DFT results

HSE06 predicts that YGa (Cmcm, #63) has a volume of the conventional unit cell (8 atoms) of 192.7 Å³.

GGA-PBEsol gives HfZr4C2O3 (R-3m) a unit cell volume (hexagonal axes, 30 atoms) of 367.3 Å³ and a volume per atom of 12.24 Å³.

MACE-MPA-0+D3(BJ) (machine-learned potential) predicts that SrNiTeO₆ (P312, #149) has a unit cell volume (Z = 1) of 120.0 Å³.

r2SCAN+rVV10 gives K₄BeSb₂ (R3̄m, #166) a conventional cell volume (hexagonal axes, 21 atoms) of 834.1 Å³.

HSE06 predicts that OsAlO4 (P21/c) (remark: doubtful) has a unit-cell volume (12 atoms) of 117.5 Å³.

r²SCAN predicts that NbMo2C2O2 (P-3m1) has a unit-cell volume (Z = 1) of 78.75 Å³.

r²SCAN gives Sr2Ca5Ag2 (Cmce) a unit cell volume of 1396 Å³, a number of formula units Z of 4 and a volume per atom of 38.77 Å³.

r2SCAN+rVV10 predicts that Bi₂Si₃O₉ (P6₃/m, #176) has a conventional cell volume (28 atoms) of 377.7 Å³ and a volume per atom of 13.49 Å³.

PBEsol0+SOC predicts that Al2Ga2SnSb2Te (C2) has a volume of the conventional unit cell of 460.8 Å³, a number of formula units Z of 2 and a volume per atom of 28.80 Å³.

GGA-PBEsol predicts that Sc₂PBi (R3̄m, #166) has a volume of the unit cell (hexagonal axes, Z = 3) of 260.9 Å³ and a volume per atom of 21.74 Å³.

PBEsol+U predicts that MgZnRh₄O₈ (F4̄3m, #216) has a volume of the unit cell (56 atoms) of 607.8 Å³ and a volume per atom of 10.85 Å³.

r²SCAN predicts that Ca₅Si₃F (I4/mcm, #140) has a unit cell volume (36 atoms) of 853.2 Å³.

HSE06 gives Ba₃In₂As₃P (Cm, #8) a conventional cell volume of 565.7 Å³ and a number of atoms in the cell of 18.

GGA-PBEsol gives thortveitite-type Ca₂As₂O₇ a volume of the unit cell of 318.2 Å³ and a number of formula units Z of 2.

r²SCAN gives Zn₃Mg₃Se₅Te (C2/m, #12) a conventional cell volume of 499.0 Å³ and a number of formula units Z of 2.

GGA-PBEsol gives TiMnCoSn (F4̄3m, #216) a unit cell volume (16 atoms) of 215.0 Å³ and a volume per atom of 13.44 Å³.

PET-MAD-S 1.6 (machine-learned potential) gives Mo₂TaNbAs₆ (Cm, #8) a cell volume V of 370.4 Å³ and a number of formula units Z of 2.

r2SCAN+rVV10 predicts that Y₆N₃S₂O (C2/m, #12) has a unit cell volume of 395.4 Å³ and a number of atoms in the cell of 24.

PET-OMat-S (machine-learned potential) predicts that CdSc₂S₄ (Fd3̄m, #227) has a cell volume V of 1271 Å³, a number of atoms in the cell of 56 and a volume per atom of 22.69 Å³.

r2SCAN+rVV10 predicts that CuCrBr₅ (C2/m, #12) has a cell volume of 719.0 Å³, a number of atoms in the cell of 28 and a volume per atom of 25.68 Å³.

r²SCAN predicts that ZnTiO₃ (C2/m, #12) has a volume of the conventional unit cell of 884.8 Å³ and a number of formula units Z of 16.

r²SCAN predicts that Ag2LiSbTe4 (I-42m) has a conventional cell volume of 533.9 Å³ and a number of atoms in the cell of 16.

GGA-PBEsol predicts that Cu3Ag (I4/mmm) has a conventional cell volume (Z = 2) of 102.5 Å³.

LDA predicts that Ta₃Co₂NiSi₃ (P3m1, #156) has a volume of the unit cell (Z = 1) of 129.8 Å³.